{"compound": "Hf3SiO8", "space_group": "P-43m", "method": "r²SCAN", "strongest Raman line [cm-1]": 580, "strongest Raman line percent of area": 37, "strongest Raman line efficiency [×10⁻⁹ per cm per sr]": 100, "total Raman efficiency [×10⁻⁹ per cm per sr]": 280, "mean electronic permittivity": 4.41}
{"compound": "Zr3As", "space_group": "No. 82", "system": "on the lattice of Zr3Sb", "method": "BEEF-vdW", "density of states within about 0.4 eV of the Fermi level [states/eV per atom]": 0.929}
{"compound": "Fm-3m Rh(111) on P-4m2 InGaP2(100) [zincblende (110)]", "method": "r2SCAN+rVV10", "shortest distance across [Å]": 2.19, "interface dipole [eV]": 0.84}
{"compound": "LaIrP", "space_group": "No. 109", "method": "PBEsol + SOC", "resistivity at 300 K (a) [μΩ cm]": 130, "resistivity at 300 K (c) [μΩ cm]": 140}